First-principles data

Within r2SCAN+rVV10 with HSE06 band edges, a Fm-3m LaTe (100) contact to I4/mmm SrO2 (001) (remark: this method failed a lab check: a barrier's change between two metals on one substrate) is found to have an electron barrier of 1.83 eV and a hole barrier of 2.87 eV.
P63/mmc PtSn(10-11) on P42/mnm TiO2(100) was studied in r2SCAN+rVV10 with HSE06 band edges (remark: this method failed a lab check: a barrier's change between two metals on one substrate), where its electron barrier equals 0.466 eV and its hole barrier equals 2.91 eV.
a-Hf0.6Y0.4O1.8 on top of GaN was studied in r2SCAN with hybrid band edges (remark: a learned potential made the glass; this method failed a lab check: barrier for electrons), where its electron barrier equals 1.65 eV.
Within r2SCAN+rVV10 with HSE06 band edges, I4/mmm MoSi2(101) on P4mm PbTiO3(100) (remark: this method failed a lab check: a barrier's change between two metals on one substrate) is found to have an electron barrier of 0.50 eV and a hole barrier of 2.36 eV.
a Fm-3m Au (100) contact to P42/m PdS (001) was studied in r2SCAN+rVV10 with HSE06 band edges (remark: this method failed a lab check: a barrier's change between two metals on one substrate), where its electron barrier equals -0.06 eV and its hole barrier equals 0.94 eV.
a Cu3Au (111) coating on ZrO2 (100) (polar orthorhombic hafnia type) was studied in r2SCAN+rVV10 with HSE06 band edges, where its electron barrier equals 1.51 eV.
a Fm-3m Ir (100) contact to I41/a CaWO4 (001) was studied in r2SCAN+rVV10 with HSE06 band edges (remark: this method failed a lab check: a barrier's change between two metals on one substrate), where its electron barrier equals 1.70 eV and its hole barrier equals 3.89 eV.
Within r²SCAN, substitutional N on the Si site at the TiSi(111)/Si(001) interface (1.12·10¹⁴ at./cm²) (remark: another sort of site lies lower; an idealized interface; this method failed its lab check) is found to have an electron barrier of 0.45 eV and a hole barrier of 0.33 eV.